Simulation summary

| crystal | space group | theory | remark | result |
|---|---|---|---|---|
| AuCuMn2Zr12 | Cmmm | PBEsol | - | volume of the conventional unit cell (Z = 2) 622.8 Å³; volume per atom 19.46 Å³ |
| PbThI2Br4 | Cc | PBEsol | - | volume of the conventional unit cell (32 atoms) 1240 Å³ |
| ZnMgO2 | P-3m1 | MACE-MPA-0+D3(BJ) (machine-learned potential) | - | volume of the conventional unit cell 116.0 Å³; number of formula units Z 3; volume per atom 9.664 Å³ |
| W2RhC | P63/mmc | r²SCAN | - | volume of the conventional unit cell (8 atoms) 103.9 Å³; volume per atom 12.99 Å³ |
| SnZnCs2Te4 | I-42m | r²SCAN | - | volume of the conventional unit cell (16 atoms) 626.8 Å³ |
| In6Zr | Fm-3m | WC | - | volume of the conventional unit cell (28 atoms) 685.0 Å³ |
| NaK2P | Fm-3m | LDA | - | volume of the conventional unit cell 435.0 Å³; number of formula units Z 4 |
| MgCd2O3 | P3m1 | PET-MAD-S 1.6+D3(BJ) (machine-learned potential) | - | volume of the conventional unit cell 87.22 Å³; number of atoms in the cell 6 |
| norsethite BaMgC2O6 | R-3c | r²SCAN | - | volume of the conventional unit cell (hexagonal axes, Z = 6) 732.0 Å³ |
| GeSi7 | I-43m | r2SCAN+rVV10 | - | volume of the conventional unit cell 1299 Å³; number of atoms in the cell 64; volume per atom 20.30 Å³ |
| K2Mg2SbBi | P4mm | r²SCAN | - | volume of the conventional unit cell (6 atoms) 196.3 Å³ |
| InSbTe3 | Pnma | r2SCAN+D3(BJ) | - | volume of the conventional unit cell 699.1 Å³; number of formula units Z 4; volume per atom 34.96 Å³ |
| Mg8SSe7 | P3m1 | PBEsol | - | volume of the conventional unit cell 410.6 Å³; number of formula units Z 1 |
| NiV3Nb2 | R-3m | r2SCAN+rVV10 | - | volume of the conventional unit cell (hexagonal axes, Z = 3) 258.6 Å³ |
| Fe2NiLiO4 | P-1 | r2SCAN+U | - | volume of the conventional unit cell 75.44 Å³; number of atoms in the cell 8 |
| Al4Bi2O9 | Pbam | PET-OMat-S+D3(BJ) (machine-learned potential) | - | volume of the conventional unit cell 358.5 Å³; number of atoms in the cell 30; volume per atom 11.95 Å³ |
| Al8Ir3Ti | Cmmm | PBE | - | volume of the conventional unit cell (24 atoms) 435.2 Å³ |
| Sn8Ni23Mn | Amm2 | r²SCAN | - | volume of the conventional unit cell 811.5 Å³; number of formula units Z 2 |
| InLiGeO4 | P4_122 | HSE06 | - | volume of the conventional unit cell 313.9 Å³; number of atoms in the cell 28 |
| RhP | P63/mmc | HSE06 | - | volume of the conventional unit cell (Z = 2) 56.60 Å³; volume per atom 14.15 Å³ |
| alpha-SnO | P4/nmm | PBE+D3(BJ) | - | volume of the conventional unit cell (4 atoms) 69.90 Å³; volume per atom 17.48 Å³ |
| Cu2BaSiTe4 | I-42m | r2SCAN+rVV10 | - | volume of the conventional unit cell (16 atoms) 469.4 Å³ |
| Ni3Co2Fe3 | P-4m2 | PBEsol | - | volume of the conventional unit cell (8 atoms) 86.24 Å³ |
| WCuO3 | Pm-3m | PBEsol | - | volume of the conventional unit cell 57.54 Å³; number of atoms in the cell 5; volume per atom 11.51 Å³ |
| Mo5LaO8 | P2_1/c | HSE06 | - | volume of the conventional unit cell (56 atoms) 639.0 Å³; volume per atom 11.41 Å³ |
| AlIn4As3Sb2 | Cm | r²SCAN | - | volume of the conventional unit cell 594.3 Å³; number of formula units Z 2 |
| MnTlLi2Cl8 | P-1 | r2SCAN+U | - | volume of the conventional unit cell 282.4 Å³; number of formula units Z 1 |
| Be4CoMn | P6_3mc | r²SCAN | - | volume of the conventional unit cell (Z = 2) 105.0 Å³; volume per atom 8.750 Å³ |
| inverse Heusler Mn2CoAl | F-43m | PBEsol | doubtful | volume of the conventional unit cell 180.0 Å³; number of formula units Z 4 |
| LiF | Fm-3m | LAK | - | volume of the conventional unit cell 63.09 Å³; number of formula units Z 4 |
| RhAl5 | P4/mmm | rMS-RPBEl | - | volume of the conventional unit cell 93.91 Å³; number of atoms in the cell 6 |
| Ru4Co2Ge2Si | Amm2 | PET-OMat-S (machine-learned potential) | - | volume of the conventional unit cell 239.6 Å³; number of formula units Z 2 |